DFT results

Formula; Space group; Theory; Density of states at the Fermi level [per eV per atom]
Ti₂Ga₃Al₃; Pmmm; r2SCAN; 0.54